DFT results

We ran DFT (r2SCAN) on InBr3 (C2/m) and found that its unit cell volume (16 atoms) is 529.8 Å³.
When rock-salt rubidium chloride is calculated with DFT (r2SCAN), the unit cell volume (8 atoms) is 286.6 Å³.
We ran AM05 on BaMgO$_{2}$ (No. 129) and found that its unit cell volume is 119.7 Å³ and its number of formula units Z is 2.
When CsI (cesium iodide) (No. 225) is calculated with DFT (PBEsol), the unit cell volume is 447.7 Å³ and the number of atoms in the cell is 8.